{"compound": "Cd2PbAs2", "space_group": "P-3m1", "method": "r²SCAN+rVV10", "occupied As 4s band center relative to the Fermi level [eV]": -10.86, "electron occupation of the 4p subshell per arsenic atom": 4.3, "occupied As 4p band center relative to the Fermi level [eV]": -2.67}
{"compound": "Y₃AsTe₂", "space_group": "P3̄m1", "method": "r²SCAN+rVV10", "occupied Te 5s band center relative to the Fermi level [eV]": -12.88, "electron occupation of the 5p subshell per tellurium atom": 4.5, "occupied Te 5p band center relative to the Fermi level [eV]": -4.55}
{"compound": "La₄PSe₃", "space_group": "I4/mmm", "method": "r²SCAN+rVV10", "occupied Se 4p band center relative to the Fermi level [eV]": -4.38}
{"compound": "Sn₂KI₆", "space_group": "C2/m", "method": "r²SCAN+rVV10", "occupied I 5p band center relative to the Fermi level [eV]": -2.15}
{"compound": "CuYbK₂Cl₆", "space_group": "Fm3̄m", "method": "r²SCAN+rVV10", "occupied Cu 3d band center relative to the Fermi level [eV]": -1.34, "electron occupation of the 3p subshell per chlorine atom": 5.6, "occupied Cl 3p band center relative to the Fermi level [eV]": -3.46}